compound	symmetry	case	theory	remark	result
alpha-quartz SiO2	P3221	C on O's site next to Hf on Si's site	PBE0	C_O–Hf_Si(+3) has rearranged away from the named sites; C_O–Hf_Si(+3) may not be converged; C_O–Hf_Si(+2) may not be converged; the host may rearrange around C_O–Hf_Si(+2); the host may rearrange around C_O–Hf_Si(+3)	(+3/+2) CTL above the VBM 1.30 eV
double perovskite Sr2ScSbO6	P21/c, No. 14	interstitial H	hybrid DFT (HSE06)	-	(+1/-1) CTL above the VBM 4.35 eV; (+1/-1) CTL below the CBM 1.35 eV
IrV3O9	C2/c, No. 15	F substitutional on O, 8f (0.1, 0.39, 0.91)	hybrid DFT (HSE06)	further charges may be stable	(+1/0) CTL above the VBM 0.50 eV
half-Heusler TiPtGe	-	Ti vacancy	hybrid DFT (HSE06)	-	(+2/+1) CTL above the VBM 0.33 eV; (+2/+1) CTL below the CBM 1.30 eV; (+1/0) CTL above the VBM 0.47 eV; donor ionization energy (+1/0) 1.16 eV; acceptor ionization energy (0/-1) 0.51 eV; (0/-1) CTL below the CBM 1.11 eV
alpha-Bi2O2(SeO3)	Aem2, No. 39	Bi vacancy, Wyckoff 4c, x = 0.38, y = 0.25, z = 0.47	hybrid DFT (HSE06)	-	(+1/0) CTL above the VBM 0.81 eV; donor ionization energy (+1/0) 3.25 eV; acceptor ionization energy (0/-1) 1.30 eV; (0/-1) CTL below the CBM 2.76 eV; (-1/-3) CTL above the VBM 1.33 eV; (-1/-3) CTL below the CBM 2.73 eV
podlesnoite (BaCa2(CO3)2F2)	-	Cl substitutional on O, Wyckoff site 8g, x = 0.14, y = 0.63, z = 0.25	r2SCAN with HSE06 band edges	-	acceptor ionization energy (0/-1) 3.56 eV; (0/-1) CTL below the CBM 3.21 eV
InNbO4	C2/m	interstitial Nb	hybrid DFT (HSE06)	-	(+2/+1) CTL above the VBM 3.51 eV; (+2/+1) CTL below the CBM 1.54 eV; (+1/0) CTL above the VBM 4.84 eV; donor ionization energy (+1/0) 0.21 eV
CuAu-I ordered In0.5Ga0.5As	P-4m2, No. 115	Si substitutional on In complexed with an In vacancy, long-range-ordered alloy	hybrid DFT (HSE06)	-	acceptor ionization energy (0/-1) 0.16 eV; (0/-1) CTL below the CBM 0.46 eV; (-1/-2) CTL above the VBM 0.47 eV; (-1/-2) CTL below the CBM 0.16 eV
ordered CdTe0.75S0.25	Pmm2, No. 25	antisite S on the Cd sublattice, site at 0 0 0, multiplicity 1, Wyckoff letter a	DD-RSH-CAM	-	(+2/+1) CTL above the VBM 0.07 eV; (+2/+1) CTL below the CBM 1.63 eV; (+1/0) CTL above the VBM 0.40 eV; donor ionization energy (+1/0) 1.30 eV; (0/-2) CTL above the VBM 1.36 eV; (0/-2) CTL below the CBM 0.34 eV
ordered Ba0.5Sr0.5AgTeF	P4mm, No. 99	Ag vacancy	r2SCAN with HSE06 band edges	-	acceptor ionization energy (0/-1) 0.07 eV; (0/-1) CTL below the CBM 2.22 eV
LaZnPO	P4/nmm	La on Zn's site	r2SCAN with HSE06 band edges	further charges may be stable	(+1/0) CTL above the VBM 1.43 eV; donor ionization energy (+1/0) 0.01 eV
inverse perovskite Sr3SnO	-	Sr vacancy	r2SCAN+rVV10 with HSE06 band edges	-	acceptor ionization energy (0/-1) 0.00 eV; (0/-1) CTL below the CBM 0.16 eV; (-1/-2) CTL above the VBM 0.00 eV; (-1/-2) CTL below the CBM 0.15 eV
Mg3V2O8	R-3m, No. 166	Al substitutional on Mg	r2SCAN with HSE06 band edges	further charges may be stable	(+1/0) CTL above the VBM 4.00 eV; donor ionization energy (+1/0) 0.98 eV
ordered Ga0.25Al0.75P	P-43m, No. 215	vanadium substitutional on Ga	r2SCAN with HSE06 band edges	-	(+1/0) CTL above the VBM 0.34 eV; donor ionization energy (+1/0) 1.98 eV; acceptor ionization energy (0/-1) 2.05 eV; (0/-1) CTL below the CBM 0.27 eV
BiS2	C2/m	Br on S's site, site 4i at 0.16 0 0.84	hybrid DFT (HSE06)	-	(+1/-1) CTL above the VBM 1.30 eV; (+1/-1) CTL below the CBM 0.40 eV
HgBeSe2	Pna21, No. 33	Be self-interstitial	hybrid DFT (HSE06)	further charges may be stable	(+2/+1) CTL above the VBM 1.57 eV; (+2/+1) CTL below the CBM 0.34 eV; (+1/0) CTL above the VBM 1.63 eV; donor ionization energy (+1/0) 0.28 eV